Calculated properties

PBE+U predicts that K2YV5O15 (space group Cmmm, No. 65) has a volume of the unit cell (46 atoms) of 547.9 Å³.

SCAN gives Nb4GaC2P (space group P-6m2) a unit cell volume (8 atoms) of 113.1 Å³.

mBEEF predicts that InAl5P3Sb3 (space group P3m1, No. 156) has a unit cell volume of 305.2 Å³ and a number of atoms in the cell of 12.

r²SCAN+rVV10 gives Sn2IrO6 (space group Pnnm, No. 58) a unit cell volume (18 atoms) of 208.8 Å³.

PBE+D3(BJ) gives ReSSe (space group R3m) a volume of the unit cell (hexagonal axes) of 160.6 Å³ and a number of formula units Z of 3.

PET-OMat-S (machine-learned potential) predicts that La2RhSe (space group R-3m, No. 166) has a conventional cell volume (hexagonal axes, Z = 3) of 335.0 Å³.

DFT (LDA) gives TaW3S2Se6 (space group Pm, No. 6) a unit-cell volume of 230.1 Å³, a number of atoms in the cell of 12 and a volume per atom of 19.17 Å³.

PET-MAD-S 1.6+D3(BJ) (machine-learned potential) predicts that Al3B2Sb5 (space group I-4m2) has a cell volume V (Z = 2) of 484.0 Å³.

PET-OMat-S (machine-learned potential) gives AgAlS2 (space group R-3m) a unit-cell volume (hexagonal axes) of 241.3 Å³ and a number of formula units Z of 3.

revM06 gives Pb4SeS2Te (space group Cmmm) a unit cell volume of 480.0 Å³ and a number of formula units Z of 2.

SevenNet-l3i5 (machine-learned potential) gives Ba2BiNbO6 (space group P4/mmm) a unit-cell volume of 163.9 Å³ and a number of atoms in the cell of 10.

DFT-r2SCAN predicts that GaP has a unit cell volume of 161.7 Å³ and a number of formula units Z of 4.

DFT-r2SCAN gives half-Heusler LuPtBi (space group F-43m, No. 216) a cell volume of 290.3 Å³ and a number of formula units Z of 4.

DFT-r2SCAN predicts that MnIn2AlO6 (space group P-6m2, No. 187) has a conventional cell volume of 112.0 Å³ and a number of formula units Z of 1.

TM gives Pt2CuZn (space group Cmmm, No. 65) a unit cell volume (Z = 2) of 108.7 Å³.

HSEsol gives BeHgSi2As4 (space group I-4) a unit cell volume of 333.1 Å³, a number of formula units Z of 2 and a volume per atom of 20.82 Å³.